DFT results

SevenNet-l3i5 (machine-learned potential) predicts that SnGeHf2O8 (space group Imm2) has a cell volume of 287.3 Å³, a number of formula units Z of 2 and a volume per atom of 11.97 Å³. r²SCAN+rVV10 gives triclinic Ag₂Cl₈KSn (space group P1̄, triclinic) a unit-cell volume (12 atoms) of 307.2 Å³. r²SCAN gives trigonal Cl₆CsHgSb (space group P312, trigonal) a conventional cell volume of 325.0 Å³ and a number of atoms in the cell of 9. r²SCAN predicts that VMoPd4 (space group P4/mmm) has a unit cell volume of 88.50 Å³ and a number of formula units Z of 1. r²SCANh gives chalcopyrite CuAlSe2 (space group I-42d) a cell volume (Z = 4) of 345.6 Å³ and a volume per atom of 21.60 Å³. GGA-PBEsol predicts that rock-salt CaSe (space group Fm-3m) has a unit cell volume (8 atoms) of 202.8 Å³. LDA predicts that trigonal AlGaSb₂ (space group P3m1, trigonal) has a unit cell volume of 224.6 Å³, a number of formula units Z of 2 and a volume per atom of 28.07 Å³. MEAM (force field) gives tetragonal Co₃Ni (space group I4/mmm, tetragonal) a unit cell volume (Z = 4) of 176.4 Å³ and a volume per atom of 11.02 Å³. r²SCAN predicts that trigonal Cd₃SSeTe (space group P3m1, trigonal) has a cell volume (6 atoms) of 178.1 Å³ and a volume per atom of 29.69 Å³. HSE gives ZnGeN2 (space group I-42d) a cell volume of 181.4 Å³ and a number of atoms in the cell of 16. r²SCAN predicts that cubic F₆InLiTl₂ (space group Fm3̄m, cubic) has a unit cell volume of 590.8 Å³ and a number of atoms in the cell of 40. r²SCAN gives rhombohedral Ru₂Te₃ (space group R3̄, rhombohedral) a unit-cell volume (hexagonal axes, Z = 6) of 683.3 Å³. r²SCAN predicts that orthorhombic Fe₂SiTa (space group Cmcm, orthorhombic) has a unit cell volume of 209.3 Å³, a number of formula units Z of 4 and a volume per atom of 13.08 Å³. GGA-PBEsol gives B2 ScPt (space group Pm-3m) a conventional cell volume of 34.64 Å³ and a number of formula units Z of 1. LDA gives rhombohedral AlCa₄Zn₂ (space group R3̄m, rhombohedral) a cell volume V (hexagonal axes) of 529.2 Å³, a number of atoms in the cell of 21 and a volume per atom of 25.20 Å³. r²SCAN predicts that warwickite-type BGaMgO₄ has a unit cell volume of 262.6 Å³ and a number of formula units Z of 4.